Q: What does r²SCAN give for Gd3InN [Pm-3m]?
A: The G-modulus is 60.1 GPa, the Young's modulus is 146 GPa, the Poisson's ratio is 0.22, the mass per unit volume is 8.60 g/cm³, the modulus of hydrostatic compression is 86.3 GPa and the universal anisotropy index (5G_V/G_R + K_V/K_R − 6) is 0.00.

Q: What does r²SCAN give for Y2ScIn [#123]?
A: The main component V_zz of the EFG tensor at Y is 0.83 ×10²¹ V/m², the asymmetry parameter η of the Y EFG tensor is 0.96, the main component V_zz of the EFG tensor at Sc is -1.61 ×10²¹ V/m², the asymmetry parameter η of the Sc EFG tensor is 0.00, the magnitude of C_Q(Sc) is 8.57 MHz and the highest pure quadrupole resonance frequency of scandium is 1.84 MHz.

Q: What does r²SCAN+U give for NaPbMnO4 [#74]?
A: The 2p-projected electron count per O site in the occupied bands is 5.0 and the oxygen 2p band centre (filled states only, valence band top at zero) is -2.83 eV.

Q: What does r²SCAN+rVV10 give for GeSbF5 [#1]?
A: The incompressibility is 17 GPa.